Simulation summary

orthorhombic Y3CSe2 [Fddd] / r²SCAN / E above hull 0.0 meV per atom / energy of cohesion 5.82 eV per atom / density of states at the Fermi level 0.28 per eV per atom / bare linear specific-heat coefficient γb 3.90 mJ/(mol K²) / density ρ 5.65 g/cc
tetragonal Ba2AuGa3Al4 [P-4m2] / r²SCAN / E above hull 31 meV per atom / energy of cohesion 3.51 eV per atom / density of states at the Fermi level 0.39 per eV per atom / bare linear specific-heat coefficient γb 9.1 mJ/(mol K²) / density ρ 5.78 g/cc / formation enthalpy with spin-orbit coupling -0.476 eV per atom
tetragonal Ti4WCo5 [P4/mmm] / r²SCAN / E above hull 37 meV per atom / energy of cohesion 5.32 eV per atom / density of states at the Fermi level 0.54 per eV per atom / bare linear specific-heat coefficient γb 12.7 mJ/(mol K²) / density ρ 8.32 g/cc / formation enthalpy with spin-orbit coupling -0.287 eV per atom
rhombohedral Mg4IrCu2 [R-3m] / r²SCAN / E above hull 99 meV per atom / energy of cohesion 3.26 eV per atom / density of states at the Fermi level 0.41 per eV per atom / bare linear specific-heat coefficient γb 6.72 mJ/(mol K²) / density ρ 5.88 g/cc / formation enthalpy with spin-orbit coupling -0.148 eV per atom
orthorhombic Ba3InGaSn2 [Imm2] / r²SCAN / E above hull 15 meV per atom / energy of cohesion 3.29 eV per atom / density of states at the Fermi level 0.35 per eV per atom / bare linear specific-heat coefficient γb 5.81 mJ/(mol K²) / density ρ 5.38 g/cc / formation enthalpy with spin-orbit coupling -0.740 eV per atom
trigonal Rb3Sr(BO3)2 [P-3m1] / r²SCAN / E above hull 29 meV per atom / energy of cohesion 5.13 eV per atom / density of states at the Fermi level 0.46 per eV per atom / bare linear specific-heat coefficient γb 13.0 mJ/(mol K²) / density ρ 3.61 g/cc
tetragonal Ti2MoRh [P4/mmm] / r²SCAN / E above hull 26 meV per atom / energy of cohesion 5.65 eV per atom / density of states at the Fermi level 0.82 per eV per atom / bare linear specific-heat coefficient γb 7.68 mJ/(mol K²) / density ρ 8.07 g/cc
orthorhombic SrBi5 [Cmmm] / r2SCAN+rVV10 / E above hull 99 meV per atom / energy of cohesion 2.71 eV per atom / density of states at the Fermi level 0.48 per eV per atom / bare linear specific-heat coefficient γb 6.78 mJ/(mol K²) / density ρ 9.86 g/cc / formation enthalpy with spin-orbit coupling -0.270 eV per atom
orthorhombic La6IrPd5 [Immm] / r²SCAN / E above hull 73 meV per atom / energy of cohesion 5.04 eV per atom / density of states at the Fermi level 0.70 per eV per atom / bare linear specific-heat coefficient γb 19.7 mJ/(mol K²) / density ρ 8.85 g/cc / formation enthalpy with spin-orbit coupling -0.768 eV per atom
La3RhSb [Pnma] / r2SCAN+rVV10 / E above hull 0.0 meV per atom / energy of cohesion 5.25 eV per atom / density of states at the Fermi level 0.81 per eV per atom / bare linear specific-heat coefficient γb 9.55 mJ/(mol K²) / density ρ 7.08 g/cc / formation enthalpy with spin-orbit coupling -0.985 eV per atom
orthorhombic Ti6VGa [Amm2] / r²SCAN / E above hull 45 meV per atom / energy of cohesion 4.58 eV per atom / density of states at the Fermi level 0.80 per eV per atom / bare linear specific-heat coefficient γb 15.12 mJ/(mol K²) / density ρ 5.04 g/cc
orthorhombic PdAsS [Pca21] / r²SCAN / E above hull 12 meV per atom / energy of cohesion 3.71 eV per atom / density of states at the Fermi level 0.53 per eV per atom / bare linear specific-heat coefficient γb 3.78 mJ/(mol K²) / density ρ 6.59 g/cc
monoclinic Sr6Sb2AsS [P21/c] / r2SCAN+rVV10 / E above hull 108 meV per atom / energy of cohesion 3.75 eV per atom / density of states at the Fermi level 0.22 per eV per atom / bare linear specific-heat coefficient γb 5.2 mJ/(mol K²) / density ρ 4.07 g/cc / formation enthalpy with spin-orbit coupling -1.407 eV per atom
orthorhombic BaMg5In2 [Immm] / r²SCAN / E above hull 12 meV per atom / energy of cohesion 2.17 eV per atom / density of states at the Fermi level 0.36 per eV per atom / bare linear specific-heat coefficient γb 6.88 mJ/(mol K²) / density ρ 3.65 g/cc
orthorhombic HfZrPd2 [Amm2] / r²SCAN / E above hull 0.0 meV per atom / energy of cohesion 5.74 eV per atom / density of states at the Fermi level 0.53 per eV per atom / bare linear specific-heat coefficient γb 4.96 mJ/(mol K²) / density ρ 10.69 g/cc / formation enthalpy with spin-orbit coupling -0.683 eV per atom
Mg3PdAu12 [P4/mmm] / r²SCAN / E above hull 24 meV per atom / energy of cohesion 3.46 eV per atom / density of states at the Fermi level 0.28 per eV per atom / bare linear specific-heat coefficient γb 10.6 mJ/(mol K²) / density ρ 15.38 g/cc / formation enthalpy with spin-orbit coupling -0.328 eV per atom
tetragonal NiPt6Ag [P4/mmm] / r²SCAN / E above hull 33 meV per atom / energy of cohesion 5.24 eV per atom / density of states at the Fermi level 0.85 per eV per atom / bare linear specific-heat coefficient γb 16.00 mJ/(mol K²) / density ρ 18.55 g/cc / formation enthalpy with spin-orbit coupling -0.027 eV per atom
orthorhombic PtCu2Ag [Cmmm] / r²SCAN / E above hull 43 meV per atom / energy of cohesion 4.17 eV per atom / density of states at the Fermi level 0.27 per eV per atom / bare linear specific-heat coefficient γb 2.56 mJ/(mol K²) / density ρ 12.95 g/cc / formation enthalpy with spin-orbit coupling -0.073 eV per atom
tetragonal MgPd6Bi [P4/mmm] / r²SCAN / E above hull 0.0 meV per atom / energy of cohesion 3.95 eV per atom / density of states at the Fermi level 0.52 per eV per atom / bare linear specific-heat coefficient γb 9.84 mJ/(mol K²) / density ρ 11.18 g/cc / formation enthalpy with spin-orbit coupling -0.341 eV per atom
tetragonal Sr4FeSnO8 [P4/mmm] / r2SCAN+U / E above hull 17 meV per atom / density of states at the Fermi level 0.04 per eV per atom / bare linear specific-heat coefficient γb 1.4 mJ/(mol K²) / density ρ 5.50 g/cc / formation enthalpy with spin-orbit coupling -2.603 eV per atom
hexagonal Ti2NiPtGa2 [P-6m2] / r²SCAN / E above hull 45 meV per atom / energy of cohesion 4.93 eV per atom / density of states at the Fermi level 0.48 per eV per atom / bare linear specific-heat coefficient γb 6.72 mJ/(mol K²) / density ρ 9.30 g/cc / formation enthalpy with spin-orbit coupling -0.697 eV per atom
orthorhombic TaNi3Pd2 [Cmmm] / r²SCAN / E above hull 95 meV per atom / energy of cohesion 5.25 eV per atom / density of states at the Fermi level 0.52 per eV per atom / bare linear specific-heat coefficient γb 7.38 mJ/(mol K²) / density ρ 12.11 g/cc / formation enthalpy with spin-orbit coupling -0.237 eV per atom
YCo2Ni [R-3m] / r²SCAN / E above hull 32 meV per atom / energy of cohesion 4.73 eV per atom / density of states at the Fermi level 0.50 per eV per atom / bare linear specific-heat coefficient γb 4.68 mJ/(mol K²) / density ρ 7.65 g/cc
tetragonal MgRu2Sn2 [P4/mbm] / r²SCAN / E above hull 52 meV per atom / energy of cohesion 4.30 eV per atom / density of states at the Fermi level 0.36 per eV per atom / bare linear specific-heat coefficient γb 4.25 mJ/(mol K²) / density ρ 8.65 g/cc / formation enthalpy with spin-orbit coupling -0.133 eV per atom